DFT results

| compound | symmetry | functional | remark | result |
|---|---|---|---|---|
| GaCuZn₄As | #123 | HISS+SOC | - | cell volume 113.8 Å³; number of formula units Z 1; volume per atom 16.26 Å³ |
| Cu₃Cr | #221 | LAK | not the ground state | cell volume (4 atoms) 52.90 Å³ |
| BaGe2 | P6/mmm | WC | - | cell volume (Z = 1) 82.59 Å³ |
| Ni₆Gd₃Mg₂ | #229 | PBE+U | - | cell volume (44 atoms) 756.4 Å³; volume per atom 17.19 Å³ |
| HfGe₂SiO₈ | #71 | SevenNet-0+D3(BJ) (machine-learned potential) | - | cell volume 238.4 Å³; number of formula units Z 2; volume per atom 9.932 Å³ |
| TiCr₂Se₄ | #12 | PBEsol | - | cell volume 261.4 Å³; number of formula units Z 2 |
| Ni₃RuCu₃Mo | #39 | SevenNet-0 (machine-learned potential) | - | cell volume 393.9 Å³; number of atoms in the cell 32; volume per atom 12.31 Å³ |
| Ga₃IrLi₂ | #164 | r2SCAN | - | cell volume (Z = 1) 82.74 Å³ |
| Pd₄Zr₃As₄ | #121 | PBEsol | - | cell volume 436.3 Å³; number of atoms in the cell 22; volume per atom 19.83 Å³ |
| Zn₃Co₄Fe | #123 | r2SCAN | doubtful | cell volume 93.68 Å³; number of atoms in the cell 8; volume per atom 11.71 Å³ |
| WAuCuTe₄ | #112 | r2SCAN | - | cell volume 425.2 Å³; number of formula units Z 2 |
| SnHgAg₂S₂TeSe | #8 | optB88-vdW | - | cell volume (16 atoms) 461.3 Å³ |
| SrCu | Pm-3m | vdW-DF-cx | - | cell volume 49.66 Å³; number of atoms in the cell 2 |
| Cd₂AsBr | #122 | PET-OMAD-S (machine-learned potential) | - | cell volume (Z = 4) 488.7 Å³ |
| SnCd₃Pt₂ | #160 | optB88-vdW | - | cell volume (hexagonal axes) 410.9 Å³; number of atoms in the cell 18; volume per atom 22.83 Å³ |
| zinc-blende GaSb | #216 | LDA | - | cell volume 222.1 Å³; number of atoms in the cell 8 |